crystal  symmetry  case  method  remark  result
tetragonal FeNiIrZn intermetallic  I-4m2  -  r²SCAN  -  field gradient Vzz (Fe) -0.96 ×10²¹ V/m²; field gradient's asymmetry (Fe) 0.00; field gradient Vzz (Zn) -0.33 ×10²¹ V/m²; field gradient's asymmetry (Zn) 0.00; quadrupole coupling size (Zn) 0.985 MHz; highest NQR line (Zn) 0.295 MHz
trigonal Zr2TiSe3Te3  P3m1  -  MGGAC  -  density of states within about 0.2 eV of the Fermi level 0.196 states/eV per atom
Mn3Ga(001) on a strontium titanate (100) substrate  -  -  r²SCAN+rVV10  -  shortest distance across 1.96 Å; interface dipole 0.00 eV
rhombohedral SiSbTe3  R-3  nanosheet, 4 ML  r²SCAN+rVV10  -  cleavage energy 0.31 J/m2
monoclinic thallium barium tantalum sulfide TlBaTaS4  P2_1/m  -  r²SCAN+rVV10  -  theoretical band gap 2.83 eV
CaMgSi  Pnma  neutral Si vacancy, Si-rich  r²SCAN  -  unrelaxed formation energy 2.66 eV
trigonal Zn5Se4S  P3m1  -  r²SCAN  -  elastic constant (C11) 110 GPa; elastic constant (C12) 50.5 GPa; elastic constant (C13) 38.3 GPa; elastic constant (C33) 131 GPa; elastic constant (C44) 25.3 GPa; elastic constant (C14) -0.3 GPa
LaAs2  P21/c  interstitial H, in the growth that favours it most  r²SCAN+rVV10 with HSE06 band edges  further charges may be stable  formation energy with Fermi level at valence band top (charge +1) 1.10 eV; formation energy with Fermi level at valence band top (charge -1) 1.86 eV